Calculated properties

With revPBE+D3(BJ), we obtain for wurtzite BN ((10-10)-plane biaxial strain: +2%) a lowest optical phonon at the zone centre (negative if imaginary) of 474.4 cm⁻¹. With PBE, we obtain for rock-salt HfC (Fm-3m, #225) a density of states within about 0.4 eV of the Fermi level of 0.147 states/eV per atom. Calculations on rhombohedral potassium zinc arsenide K4ZnAs2 (R-3m, #166) (+2% equibiaxial strain in (0001), other strain components zero) with PET-MAD-S 1.6 (machine-learned potential) yield a lowest optical phonon at the zone centre (negative if imaginary) of 38.95 cm⁻¹. Calculations on RbSbF6 (R-3) with r2SCAN yield a Fröhlich coupling α of the electrons of 6.32, a mean energy of the longitudinal polar phonons of 28 meV, an electronic permittivity behind the polarons of 2.01 and a static permittivity behind the polarons of 4.9. Calculations on breithauptite (NiSb) with r²SCAN+rVV10 yield a density of states within about 0.2 eV of the Fermi level of 0.446 states/eV per atom and a mean Fermi velocity of 6.712 10⁵ m/s. With LDA, we obtain for cubic Ru (Fm-3m, #225) a density of states within about 0.4 eV of the Fermi level of 1.036 states/eV per atom. Calculations on monoclinic CuOHF (Pc, #7) with r²SCAN+rVV10 yield a largest atomic moment of 0.68 μB, a magnetisation of 0.00 T and a lead of parallel spins over the best other order of -30 meV per magnetic atom. With r2SCAN, we obtain for monoclinic calcium vanadium oxide CaVO3 (C2/c, #15) a largest atomic moment of 0.74 μB, a magnetisation of 0.00 T and a lead of parallel spins over the best other order of -8 meV per magnetic atom.